Calculated properties

## C$_5$NbSi$_4$ (Imm2)
r2SCAN results
θ$_D$^el: 857.1 K

## Na₃BiO(OH)₄·2H₂O (P1̄)
r2SCAN shifted to the HSE06 gap + SOC results
refractive index (589 nm, 19° from c): 1.68
refractive index at 589 nm nearly normal to the bc plane: 1.73
refractive index n at 18° from [010] (λ = 589 nm): 1.76

## cobaltite (cobalt arsenide sulfide)
r2SCAN results
remark: signs depend on the cell's orientation
piezoelectric stress coefficient e$_{15}$: -0.11 C m⁻²
piezoelectric stress coefficient e$_{24}$: -0.03 C m⁻²
piezoelectric stress coefficient e$_{31}$: -0.10 C m⁻²
piezoelectric stress coefficient e$_{32}$: 0.07 C m⁻²
piezoelectric stress coefficient e$_{33}$: 0.12 C m⁻²

## hafnium diarsenide (Pnma)
r2SCAN + SOC results
remark: The undoped crystal's own electrons and holes change the coefficient by 10 μV/K or more up to 10²⁰ per cm³ at 300 K, up to 10²⁰ at 600 K and up to 10²¹ at 900 K, and the second set's often at heavier doping and lower temperature too. Those values, of which some even have their sign reversed, hang on the overlap, and on giving electrons and holes the same relaxation time. r2SCAN can close a real gap
intrinsic Seebeck coefficient along the a axis at room temperature: -40 μV K⁻¹
intrinsic Seebeck coefficient along the a axis at 600 K: -54 μV K⁻¹
intrinsic Seebeck coefficient along the a axis at 900 K: -58 μV K⁻¹
thermopower S (undoped, b direction, 300 K): 15 μV K⁻¹
thermopower S (undoped, b direction, 600 K): 27 μV K⁻¹
thermopower S (undoped, b direction, 900 K): 31 μV K⁻¹

## SrGeOSe2 (P212121), electrons
r2SCAN + SOC results
peak relaxation-time-normalized power factor at 600 K: 11 ×10¹⁰ W/(m K² s)

## K$_2$O$_4$PmTb (P2/m)
r2SCAN results
electron density-of-states effective mass: 0.95 m_e
N$_c$ at room temperature: 2.3e+19 per cm³
energy separation between the two lowest conduction bands: 0.05 eV
effective mass (holes): 2.4 m_e
m$_h$* (DOS): 4.4 m_e
VB effective density of states at room temperature: 2.3e+20 per cm³

## NdRbS$_2$ (R$\bar{3}$m), T = 600 K
r2SCAN+rVV10 results
phonon frequency below which 50% of the heat is carried for a grain size of 100 nm: 58 1/cm
phonon frequency below which 90% of the heat is carried for a grain size of 100 nm: 115 1/cm

## Al$_4$Ge$_2$IrY$_2$ (I4/mmm)
r2SCAN results
bare plasma frequency ω$_{pl}$: 3.18 eV
root-mean-square Fermi velocity: 5.85 ×10⁵ m/s
electrical resistivity times electron MFP: 29.4 ×10⁻¹⁶ Ω m²
lowest Drude plasma frequency: 1.85 eV
maximum plasma energy ħω_p: 3.66 eV
product of bulk resistivity and mean free path (ρ$_{0λ}$) along the optimal axis: 22.1 ×10⁻¹⁶ Ω m²

## wurtzite-stannite Cu$_2$GeHgS$_4$ (Pmn2$_1$), temperature: 300, bands: hse06, carriers: holes, doping: 19
perturbation theory (r2SCAN) results
high-frequency dielectric constant used as input to AMSET: 9.8

## B$_6$CeCr$_2$ (Immm)
r2SCAN results
shear elastic modulus: 216 GPa
Young's modulus: 503 GPa
Poisson coefficient: 0.16
crystal density: 6.19 g cm⁻³
bulk modulus (K): 248 GPa
universal anisotropy factor A$_U$: 0.14

## Ba2RhPdZn6 (Fm-3m)
r2SCAN results
average Bader volume of Ba: 28.1 Å^3
average Bader volume of Rh: 23.4 Å^3
average Bader volume of Pd: 23.5 Å^3
average Bader volume of Zn: 21.4 Å^3

## CaGe$_2$NiRu (I$\bar{4}$m2)
r2SCAN results
worst-axis ρ$_{0λ}$: 19.8 ×10⁻¹⁶ Ω m²

## Ba$_3$Cl$_2$In$_2$O$_5$ (I4/mmm)
r2SCAN+rVV10 results
B$_0$: 80 GPa

## BaGa$_2$O$_8$Si$_2$ (C2/c)
PBE+D3 results
remark: of the electrons alone, at long wavelengths
refractive index: 1.69
birefringence: 0.0177

## Ga$_6$LaY (P$\bar{6}$m2)
r2SCAN results
Fermi-level DOS projected onto La 5d orbitals (per eV per La atom): 0.40
Fermi-level DOS projected onto La 4f orbitals (per eV per La atom): 0.082
Fermi-level DOS projected onto Y 4d orbitals (per eV per Y atom): 0.42
Fermi-level DOS projected onto Ga 4s orbitals (per eV per Ga atom): 0.032
Fermi-level DOS projected onto Ga 4p orbitals (per eV per Ga atom): 0.19

## N$_8$Si$_5$Sr$_2$ (Pmn2$_1$)
r2SCAN results
E above hull: 0.0 meV/atom
crystal binding energy relative to isolated atoms: 5.74 eV per atom
crystal density: 3.90 g cm⁻³

## Ag2SiSe3 (Cc)
r2SCAN+rVV10 and r2SCAN results
remark: signs depend on the cell's orientation
piezoelectric stress coefficient e$_{31}$: -0.06 C m⁻²
piezoelectric stress coefficient e$_{32}$: 0.01 C m⁻²
piezoelectric stress coefficient e$_{33}$: 0.26 C m⁻²
piezoelectric stress coefficient e$_{35}$: 0.11 C m⁻²

## LuAlCl₆ (C2)
HSE06+BSE results
remark: doubtful
ground-state direct-exciton binding energy: 1.470 eV
lowest optically allowed excitonic transition energy: 4.898 eV
index of refraction n at a wavelength of 589 nm accounting for electron-hole attraction: 1.893

## α-Ti (P63/mmc), +2.4% biaxial strain in the (10-10) plane, other dimensions held
HISS results
lowest Γ-point phonon frequency excluding acoustic modes (imaginary reported as negative): -101.9 1/cm

## O$_4$Ti$_2$V (Fdd2), u: 7.0, double counting: following, kelvin: 600
r2SCAN+DMFT at 600 K with U = 7 eV results
magnetic-ion PDOS normalized to the total DOS at the poorer DMFT gap edge (0 when the gap is absent or determined by a wide band): 0.00 %

## Cs$_2$P$_3$(111) grown on ScNiSb(100)
r2SCAN+rVV10 with HSE06 band edges results
VBM of Cs$_2$P$_3$ relative to ScNiSb: -0.429 eV
CBM of Cs$_2$P$_3$ relative to ScNiSb: 0.599 eV

## amorphous Ge$_{46}$S$_{54}$
r2SCAN+rVV10 results
remark: a learned potential made the glass
high-frequency relative permittivity (ε$_∞$): 7.96
ε(0): 15.0

## C4H6ClN3Zn (P21/c)
r2SCAN+rVV10 results
B/G ratio: 2.65
P-wave velocity V$_P$: 4.06 km/s
transverse elastic wave velocity v$_t$: 2.04 km/s
Debye sound velocity v$_D$: 2.28 km/s
T$_{Debye}$: 307 K
κ$_{ph}$,min: 0.92 W/m-K

## Ga$_6$InP$_7$ (R3m), -1% (0001) biaxial strain
MACE-MPA-0 (machine-learned potential) results
lowest Γ-point phonon frequency excluding acoustic modes (imaginary reported as negative): 38.51 1/cm

## (101)-oriented As$_2$Ru$_2$Sr surface (I4/mmm), top layer As, then Ru
r2SCAN results
work function φ: 4.38 eV

## EuRbSe$_3$Zn (Cmcm)
r2SCAN+rVV10 results
Zn–Se nearest-neighbor distance: 2.43 Å
Eu–Se nearest-neighbor distance: 2.92 Å
Rb–Se nearest-neighbor distance: 3.43 Å

## (10$\bar{1}$1)-oriented rhombohedral lanthanum aluminium oxide surface (R$\bar{3}$c), top layer half a plane of LaO, then O, from the bulk band edges
HSE06 results
conduction band minimum below the vacuum level: 1.54 eV

## SrSiN2 (C2/c)
r2SCAN + SOC results
valence-band spin splitting: 0.00 meV
valence-band spin-splitting constant: 0.00 eV Å
spin splitting of the conduction band: 0.00 meV
spin-splitting coefficient α$_{CB}$: 0.00 eV Å

## rock-salt zirconium(III) nitride
r2SCAN results
Raman efficiency of the strongest peak: 0 ×10⁻⁹ per cm per sr
spectrally integrated Raman efficiency (all bands): 0 ×10⁻⁹ per cm per sr

## CaP$_3$Ru$_4$ (P4/mmm)
r2SCAN results
interband ε$_2$ averaged over 800–2500 nm: 34

## MnPd3Ga (C2/c)
r2SCAN results
shear elastic modulus: 41.8 GPa
Young's modulus: 115 GPa
Poisson coefficient: 0.38
crystal density: 10 g cm⁻³
bulk modulus (K): 155 GPa
universal anisotropy factor A$_U$: 4.8

## Ag$_2$Ca$_2$Ge$_2$La (R$\bar{3}$m)
r2SCAN results
single-crystal elastic constant C11: 131 GPa
single-crystal elastic constant C12: 42.9 GPa
single-crystal elastic constant C13: 25.0 GPa
single-crystal elastic constant C33: 48.7 GPa
single-crystal elastic constant C44: 34.7 GPa
single-crystal elastic constant C14: 4.8 GPa